Computed values

With PBE, we obtain for Ti3Mo3Al2C4 (space group P3m1) a unit cell volume of 149.5 Å³ and a number of atoms in the cell of 12. Calculations on HfSiO4 (space group Pmma) with LDA yield a cell volume (Z = 2) of 268.4 Å³. With PBE, we obtain for LiPb2C4 (space group Amm2) a unit cell volume of 302.9 Å³, a number of formula units Z of 2 and a volume per atom of 21.63 Å³. With r2SCAN+U, we obtain for Cs2AgNiF6 (space group P4/mmm) a unit cell volume of 161.6 Å³ and a number of formula units Z of 1.